Calculated properties

compound, space group, functional, "spin polarisation of the current, negative for the minority spin [%]", lowest plasma frequency of any direction [eV], highest plasma frequency of any direction [eV], resistivity times mean free path [10⁻¹⁶ Ω m²], "resistivity times mean free path, along the best axis [10⁻¹⁶ Ω m²]", "resistivity times mean free path, along the worst axis [10⁻¹⁶ Ω m²]"
Li6Au3Tl, No. 11, r2SCAN, 0.00, 3.07, 4.33, 22.0, 16.1, 28.9
Ta2FeAl3, P63/mmc, r2SCAN, 0.00, 2.57, 2.67, 25.7, 24.8, 26.2